At the r2SCAN+rVV10 level, orthorhombic AuAsSe in Pca21 shows an E_nonpolar − E_polar of 125 meV/atom.